LiHgPO4 [#82] by r2SCAN meta-GGA → energy above the ground-state hull 23 meV atom⁻¹, crystal binding energy relative to isolated atoms 4.32 eV atom⁻¹, crystallographic density Dx 5.29 g/cc, formation energy per atom including spin-orbit coupling -1.913 eV atom⁻¹
Mn2Pd4Pt3 [C2/m] by r2SCAN meta-GGA → 3d orbital population per Mn atom (occupied states) 5.4, mean energy of the filled manganese 3d states measured from the Fermi level -2.93 eV, 4d orbital population per Pd atom (occupied states) 9.3, mean energy of the filled palladium 4d states measured from the Fermi level -2.79 eV, 5d orbital population per Pt atom (occupied states) 9.1, mean energy of the filled platinum 5d states measured from the Fermi level -3.05 eV
YTa6C3S6 [#12] by r2SCAN meta-GGA → ε″ (interband, 3 eV) 9.6, ε″ (interband, 5 eV) 9.2
ordered GeS0.5Se1.5 [#8] by r2SCAN meta-GGA (remark: doubtful: it includes the strain energy of another functional's geometry) → formation energy per atom -0.30 eV atom⁻¹